Computed values

Task: estimate the r2SCAN meta-GGA result for orthorhombic HfMnFe (space group Imma, orthorhombic).
Answer: magnetic moment 1.12 μB per atom

Task: estimate the r2SCAN meta-GGA result for tetragonal ordered Rb0.5K0.5MnN (space group P4mm, tetragonal).
Answer: formation enthalpy -0.31 eV atom⁻¹

Task: estimate the DFT (PBEsol) result for trigonal KTiS2 (space group P-3m1, trigonal).
Answer: formation enthalpy -1.40 eV atom⁻¹

Q: What does r2SCAN meta-GGA give for tetragonal Li2NiH4 (space group I4/mmm, tetragonal)?
A: The theoretical density is 2.46 g/cc, the atomization energy per atom is 2.79 eV atom⁻¹ and the density of states at the Fermi level is 0.11 per eV per atom.

Q: What does DFT (PBE) give for cubic boron monoarsenide (space group F-43m, cubic) (+1.2% uniaxial deformation along [111])?
A: The computed E_g (direct) is 3.079 eV.
Experimentally, unstrained BAs (F-43m) has a smallest direct gap of 4.12 eV (298 K, ellipsometry).

Task: estimate the r2SCAN meta-GGA result for orthorhombic VO2 (vanadium(IV) oxide) (space group Pbcn, orthorhombic).
Answer: theoretical density 4.74 g/cc, energy above the lowest-energy combination of other phases -8 meV atom⁻¹, atomization energy per atom 6.08 eV atom⁻¹ and density of states at the Fermi level 0.15 per eV per atom
When VO2 (P21/c) is measured, the density is 4.65 g/cm³ (specific gravity) and the cohesive energy is 5.96 eV per atom (heats of formation).

Task: estimate the SevenNet-0+D3(BJ) (machine-learned potential) result for a 2D form of monoclinic HfSSe (space group P2/m, monoclinic) (1L).
Answer: energy of cleavage 0.43 J m-2

Task: estimate the r2SCAN+rVV10 result for triclinic NaAuBr4 (space group P-1, triclinic).
Answer: theoretical density 5.10 g/cc, energy above the lowest-energy combination of other phases 9 meV atom⁻¹ and atomization energy per atom 2.55 eV atom⁻¹